First-principles data

r²SCAN gives BaPd2In2 (P4/nmm) an unscreened Drude plasma frequency ħω_p of 4.43 eV, a lowest principal unscreened plasma frequency of 3.06 eV, a ħω of the lowest plasmon of 10.09 eV, a −ε′/ε″ (633 nm) of 0.96, a solar absorptance of an opaque sample of 33 % and a daylight transmission at 10 nm thickness of 43 %.
HSE06 + SOC gives Ca2MgBiN (P4/mmm) a n_i at room temperature of 1.6e+19 cm^-3, a n_i at 600 K of 2.4e+19 cm^-3 and a n_i at 900 K of 3.7e+19 cm^-3.
r²SCAN gives ordered MnFeCoGa0.5Al0.5 (P-4m2) a Mn 3d projected DOS at the Fermi level (states/eV per Mn atom) of 0.50, a Fe 3d projected DOS at the Fermi level (states/eV per Fe atom) of 1.31, a Co 3d projected DOS at the Fermi level (states/eV per Co atom) of 0.20, a Ga 4s projected DOS at the Fermi level (states/eV per Ga atom) of 0.021, a Ga 4p projected DOS at the Fermi level (states/eV per Ga atom) of 0.18 and an Al 3p projected DOS at the Fermi level (states/eV per Al atom) of 0.15.
HSE06 + SOC gives mobile electrons in YPO4·2H2O (C2/c) a Seebeck coefficient at room temperature and a carrier concentration of 1e+18 cm⁻³ of -412 uV/K, a Seebeck coefficient at room temperature and a carrier concentration of 1e+19 cm⁻³ of -221 uV/K, a Seebeck coefficient at room temperature and a carrier concentration of 1e+20 cm⁻³ of -73 uV/K and a Seebeck coefficient at room temperature and a carrier concentration of 1e+21 cm⁻³ of -17 uV/K.